Calculated properties

When monoclinic SbIn3Te6 (P2_1/m) is calculated with vdW-DF-cx (remark: doubtful: it includes the strain energy of another functional's geometry), the formation energy from the elements is -0.2 eV atom⁻¹. When In9B (P63/mmc) is calculated with DFT-r2SCAN, the formation energy from the elements is 0.1 eV atom⁻¹. We ran DFT-HSE06 on cubic HfZr3O (Pm-3m) (remark: doubtful: it includes the strain energy of another functional's geometry) and found that its formation energy from the elements is -1.1 eV atom⁻¹. When In3AlP2Sb2 (P3m1) is calculated with MACE-MPA-0 (machine-learned potential), the formation energy from the elements is -0.2 eV atom⁻¹.